Calculated properties

Calculations on VO2 in C2/c (at 600 K) with r2SCAN+U yield a cubic anharmonicity of the forces at classical thermal amplitudes as a percentage of the harmonic term of 22, a 4ph percentage of the scattering rate of heat-carrying modes of 7 and a tunnelling contribution as a percentage of thermal conductivity of 7.
Calculations on Ag3SbS4 in I-42m with DFT-r2SCAN yield a B0 of 54 GPa.
Calculations on Rb2SnAs2 in Ibam with DD-r2SCANH yield a calculated band gap Eg of 1.96 eV.
With DFT-r2SCAN, we obtain for Ba2IrO4 in P21/c a volume of 18.3 Å3/atom.
With r2SCAN+rVV10, we obtain for Rb2NaInSb2 in Ibam a hole effective mass along the a axis of 0.44 mₑ, a hole mass parallel to the c-axis of 1.1 mₑ and a hole mass along the b-axis of 18 mₑ.
Calculations on BiPtTiO6 in Pna21 with r2SCAN+rVV10 yield an enthalpy of formation of -1.71 eV/atom.
Calculations on TaMoS4 in Pm with r2SCAN+rVV10 yield a Mo–S nearest-neighbor distance of 2.42 Å and a Ta–S nearest-neighbor distance of 2.44 Å.
With r2SCAN+U, we obtain for Y2FeSbO7 in Imma a total magnetic moment per atom of 0.00 μB/atom.
With PET-MAD-S 1.6 (machine-learned potential), we obtain for TiRh5 in Cmmm (at 5 GPa) a lowest optical phonon frequency at Γ (imaginary shown as negative) of 138.3 cm-1.
With PBEsol+DMFT, we obtain for MnAl2TiO6 in R3 (+1% biaxial strain in the (0001) plane, other dimensions held) (remark: not the ground state) a largest lasting magnetic moment of any d shell in the paramagnetic regime of 4.828 μ_B and a max. d-shell μ_inst of 4.846 μ_B.
Calculations on mixed-valence perovskite CsAuBr3 with r2SCAN+rVV10 yield a Vzz(Cs) of 0.37 ×10²¹ V/m², a (Vxx − Vyy)/Vzz at the Cs site of 0.00, a Cs quadrupolar coupling constant CQ (absolute value) of 0.031 MHz and a highest-frequency Cs NQR line of 0.007 MHz.
With r2SCAN+rVV10, we obtain for the TaN(10-10) (P-6m2)/monoclinic HfO2(11-1) interface a minimum atom–atom distance between film and substrate of 2.03 Å and an interface dipole potential of 0.118 eV.
Calculations on amorphous Nb19Ti12Ta6Te63 oxide with r2SCAN+rVV10 (remark: a learned potential made the glass; this method failed its lab check; its conductivities tend to be low) yield a κAF(100 K) of 0.340 W/m·K, a κAF(150 K) of 0.451 W/m·K, a κAF(200 K) of 0.529 W/m·K, a κAF(250 K) of 0.585 W/m·K, a κAF(400 K) of 0.677 W/m·K and a κAF(500 K) of 0.707 W/m·K.
Calculations on Hf5Mn3 in P4/mmm with vdW-DF3-opt1 yield a volume of 16.8 Å3/atom.
With r2SCAN-L, we obtain for RhPt2Zn4 in I4/mmm a density of states N(E) averaged over approximately EF ± 0.4 eV of 0.282 states/eV per atom.
With G0W0 with the Bethe-Salpeter equation (from r2SCAN), we obtain for Ba3SiO5 in I4/mcm a calculated optical bandgap at the G0W0/BSE level of 5.08 eV, a lowest zero-momentum exciton energy EX (G0W0/BSE) of 5.11 eV and a calculated exciton binding energy Eb accounted for in the optical band gap of 0.65 eV.
With DFT-HSE06, we obtain for Al_{Si} in BeSiAsP in I212121 a (0/−) thermodynamic transition level above the valence band edge of 0.07 eV and a (0/−) thermodynamic transition level below the conduction band edge of 1.46 eV.
With r2SCAN+rVV10, we obtain for TlTbP2Se6 in P21 (at 300 K) a κL along a of 0.78 W/m·K, a lattice contribution to the b-axis thermal conductivity of 0.83 W/m·K and a lattice thermal conductivity κl in the c direction of 0.48 W/m·K.
Calculations on CuSe in P63mc with DFT-r2SCAN yield a Cu–Se nearest-neighbor distance of 2.35 Å.
With DFT-r2SCAN, we obtain for BiInSbO6 in P42nm a 450 nm reflectance of 14 %, a 550 nm reflectance of 19 %, a 633 nm reflectance of 15 % and a 650 nm reflectance of 15 %.
Calculations on neutral H_{i} in HfSn3O8 in P2 (24-atom cell, from the pure elements) with N12 (remark: doubtful: it includes the strain energy of another functional's geometry) yield a formation energy of 1.06 eV.
With DFT-r2SCAN, we obtain for Nb2Co2Au in P4/mbm a resistivity–mean free path product along the worst axis of 21.8 ×10⁻¹⁶ Ω m².
With DFT-r2SCAN, we obtain for Gd3Mn2C6 in P63/m a C–C nearest-neighbor distance of 1.36 Å, a Mn–C nearest-neighbor distance of 1.84 Å and a Gd–C nearest-neighbor distance of 2.49 Å.
With DFT-r2SCAN, we obtain for Nb2FeCoIr2Zn2 in P-4m2 a Co–Zn nearest-neighbor distance of 2.64 Å, an Ir–Zn nearest-neighbor distance of 2.64 Å, a Nb–Fe nearest-neighbor distance of 2.64 Å and a Nb–Ir nearest-neighbor distance of 2.64 Å.